{"compound": "CuGaSn", "space_group": "R-3m, rhombohedral", "system": "(10-11)-oriented surface, 11.0 Å slab", "method": "r2SCAN+rVV10", "vacuum work function [eV]": 4.45}
{"compound": "SrMgIn3", "space_group": "I-4m2, tetragonal", "system": "(101)-oriented surface, outermost layer half a layer of Sr, subsurface In", "method": "DFT-r2SCAN", "vacuum work function [eV]": 3.30}
{"compound": "Ba7SrPd3", "space_group": "Cm, monoclinic", "system": "(110)-oriented surface, outermost layer 2 Ba, subsurface 2 Ba and 2 Pd", "method": "r2SCAN+rVV10", "vacuum work function [eV]": 2.44}
{"compound": "SrAuAl2", "space_group": "Cmcm, orthorhombic", "system": "(100)-oriented surface, outermost layer SrAuAl2, subsurface SrAuAl2", "method": "DFT-r2SCAN", "vacuum work function [eV]": 3.99}
{"compound": "CaNi4Sn2", "space_group": "I4/mcm, tetragonal", "system": "(101)-oriented surface, 5.4 Å slab", "method": "HSEsol", "vacuum work function [eV]": 3.86}
{"compound": "SrZn2AlGe", "space_group": "Imm2, orthorhombic", "system": "(112)-oriented surface, outermost layer Zn, subsurface SrZnAl", "method": "DFT-r2SCAN", "vacuum work function [eV]": 3.50}
{"compound": "TiPt2", "space_group": "Immm", "system": "(001) surface", "method": "DFT-r2SCAN", "vacuum work function [eV]": 5.03}
{"compound": "La4PtAu3", "space_group": "Pmm2", "system": "(001) surface, ending in La over Au", "method": "DFT-r2SCAN", "vacuum work function [eV]": 2.74}
{"compound": "SrRu4Sb12", "space_group": "Im-3, cubic", "system": "(110)-oriented surface, outermost layer half a layer of Sb, subsurface Ru2Sb2", "method": "DFT-r2SCAN", "vacuum work function [eV]": 4.65}
{"compound": "La2Al2Ge3", "space_group": "C2/m, monoclinic", "system": "(10-1)-oriented surface", "method": "r2SCAN+rVV10", "vacuum work function [eV]": 3.44}
{"compound": "GdCoSi3", "space_group": "I4mm, tetragonal", "system": "(101)-oriented surface, outermost layer Si, subsurface Si and Co", "method": "DFT-r2SCAN", "vacuum work function [eV]": 4.77}
{"compound": "Nb5Ru6Pd", "space_group": "Immm, orthorhombic", "system": "(001)-oriented surface, 12.7 Å slab", "method": "HSEsol", "vacuum work function [eV]": 4.71}
{"compound": "HfW", "space_group": "Pm-3m, cubic", "system": "(211)-oriented surface", "method": "DFT-r2SCAN", "vacuum work function [eV]": 4.00}
{"compound": "TiVN", "space_group": "P3m1, trigonal", "system": "(11-20)-oriented surface, 8.7 Å slab", "method": "EV93", "vacuum work function [eV]": 2.91}
{"compound": "ordered Ta0.25Nb0.75Ru", "space_group": "P4/mmm, tetragonal", "system": "(001)-oriented surface, outermost layer half a layer of Ru, subsurface Nb", "method": "DFT-r2SCAN", "vacuum work function [eV]": 3.86}
{"compound": "Mg3ZnGa3", "space_group": "C2/m, monoclinic", "system": "(010)-oriented surface", "method": "DFT-PBEsol", "vacuum work function [eV]": 4.14}